Formula & Space group & System & Functional & Remark & Result \\
\hline
WZrS2Se2 & P3m1 & +0.8% biaxial strain in the (0001) plane & GFN1-xTB (tight binding) & doubtful: it relaxed to a cell whose proportions differ from the given one's by over 8% & lowest optical phonon at the zone centre (negative if imaginary) 20.13 cm⁻¹ \\
half-Heusler TiPdSn & F-43m & - & DFT (PBEsol) & - & lowest optical phonon at the zone centre (negative if imaginary) 194.6 cm⁻¹ \\
S1 Se1 Si1 & Ima2 & P = 4 GPa & rVV10 & - & lowest optical phonon at the zone centre (negative if imaginary) 102.7 cm⁻¹ \\
Bi1 Ga1 K2 O4 & P2/m & - & hybrid DFT (HSE06) & doubtful: two programs disagree under PBEsol & lowest optical phonon at the zone centre (negative if imaginary) -111.4 cm⁻¹ \\
Bi1 Sc1 Zr1 & I4/mmm & - & DFT (PBEsol) & - & lowest optical phonon at the zone centre (negative if imaginary) 61.79 cm⁻¹ \\
S2 V1 & R-3m & -1.6% (0001) biaxial strain & rVV10 & - & lowest optical phonon at the zone centre (negative if imaginary) 234.3 cm⁻¹ \\
infinite-layer SrCuO2 & P4/mmm & +0.8% biaxial strain in the (001) plane & DFT (LDA) & - & lowest optical phonon at the zone centre (negative if imaginary) 152.7 cm⁻¹ \\
B20 PtAl & P213 & - & optPBE-vdW & - & lowest optical phonon at the zone centre (negative if imaginary) 87.24 cm⁻¹ \\
Ge6 La1 Pt2 Sr1 & Amm2 & - & PET-OMat-S (machine-learned potential) & - & lowest optical phonon at the zone centre (negative if imaginary) 69.19 cm⁻¹ \\
F2 O1 & I4$_{1}$/amd & P = 1 GPa & rVV10 & - & lowest optical phonon at the zone centre (negative if imaginary) 28.53 cm⁻¹ \\
W4CoRhAl6 & P-3m1 & - & PET-OMat-S (machine-learned potential) & - & lowest optical phonon at the zone centre (negative if imaginary) 107.1 cm⁻¹ \\
Cd3Zn3S2Se4 & P3m1 & -1.6% uniaxial strain along [1-100] & Stillinger-Weber (force field) & - & lowest optical phonon at the zone centre (negative if imaginary) 36.45 cm⁻¹ \\
YHf2N3 & P-3m1 & +1% uniaxial strain along [0001] & SevenNet-0 (machine-learned potential) & - & lowest optical phonon at the zone centre (negative if imaginary) 79.83 cm⁻¹ \\
Al1 Pt1 V6 & Pm-3 & - & hybrid DFT (HSE06) & - & lowest optical phonon at the zone centre (negative if imaginary) 150.0 cm⁻¹ \\
Li3 S3 Sc2 Te3 Y1 & P31m & +1.6% (10-10) biaxial strain & DFT (r2SCAN) & - & lowest optical phonon at the zone centre (negative if imaginary) 70.05 cm⁻¹ \\
N3 Nb1 Ti1 V1 & Cm & - & PET-OMAD-S (machine-learned potential) & - & lowest optical phonon at the zone centre (negative if imaginary) 243.2 cm⁻¹ \\
Ti2Bi & I4/mmm & +1% biaxial strain in the (100) plane & DFT (PBEsol) & - & lowest optical phonon at the zone centre (negative if imaginary) 64.90 cm⁻¹ \\
As1 Cd1 Ge1 P1 & I2$_{1}$2$_{1}$2$_{1}$ & - & PET-OMat-S+D3(BJ) (machine-learned potential) & - & lowest optical phonon at the zone centre (negative if imaginary) 44.68 cm⁻¹ \\
Ir1 Ti1 V2 & P4$_{2}$/mmc & - & DFT (PBEsol) & - & lowest optical phonon at the zone centre (negative if imaginary) 133.6 cm⁻¹; resistivity from phonons at 300 K (in the basal plane) 28.70 μΩ cm; resistivity from phonons at 300 K (along c) 19.57 μΩ cm; electron-phonon coupling constant λ 0.358; electrons' mean free path at 300 K 4.671 nm \\
Zn2Ge2P3Sb & C2 & -2.4% uniaxial strain along [010] & hybrid DFT (HSE06) & - & lowest optical phonon at the zone centre (negative if imaginary) 81.26 cm⁻¹ \\
Al1 In1 N5 Sc3 & I4mm & - & DFT (PBEsol) & - & lowest optical phonon at the zone centre (negative if imaginary) -68.81 cm⁻¹ \\
Be2CdZn2S5 & R3m & - & DFT (PBEsol) & - & lowest optical phonon at the zone centre (negative if imaginary) 42.39 cm⁻¹ \\
Co3 Nb1 & R-3m & - & DFT (PBEsol) & - & lowest optical phonon at the zone centre (negative if imaginary) 133.4 cm⁻¹ \\
As4 B1 Ga1 In2 & P3m1 & - & PET-OMAD-S (machine-learned potential) & - & lowest optical phonon at the zone centre (negative if imaginary) 30.25 cm⁻¹ \\
Hg4 Se3 Sn1 Te2 & R3m & - & DFT (r2SCAN) & - & lowest optical phonon at the zone centre (negative if imaginary) -26.95 cm⁻¹ \\
Cd2 Hg2 Se3 Te1 & P-4m2 & - & DFT (LDA) & - & lowest optical phonon at the zone centre (negative if imaginary) 19.29 cm⁻¹ \\
MnRu2Bi & Fm-3m & on the lattice of MnRu2Sb & HISS & - & lowest optical phonon at the zone centre (negative if imaginary) 200.7 cm⁻¹ \\
Al1 In1 P2 & Pmn2$_{1}$ & - & DFT (r2SCAN) & - & lowest optical phonon at the zone centre (negative if imaginary) 58.67 cm⁻¹; mean lattice thermal conductivity at 300 K 31.30 W/(m K); mean lattice thermal conductivity at 300 K with a single isotope of each element 31.39 W/(m K) \\
Hg1 Pb1 S1 Te1 & Pmm2 & same cell size and shape as CdHgSTe & PET-OMAD-S (machine-learned potential) & - & lowest optical phonon at the zone centre (negative if imaginary) -66.23 cm⁻¹ \\
Ge2 Nb1 Sc2 Ti1 & P-4m2 & - & PET-OMat-S (machine-learned potential) & - & lowest optical phonon at the zone centre (negative if imaginary) 114.3 cm⁻¹ \\
CdI2-type ZrTe$_{2}$ & - & +2% uniaxial strain parallel to [11-20] & BEEF-vdW & - & lowest optical phonon at the zone centre (negative if imaginary) 94.57 cm⁻¹ \\
As1 K1 Na1 Rb1 & P6$_{3}$mc & same cell size and shape as RbKNaSb & hybrid DFT (HSE06) & - & lowest optical phonon at the zone centre (negative if imaginary) 41.68 cm⁻¹ \\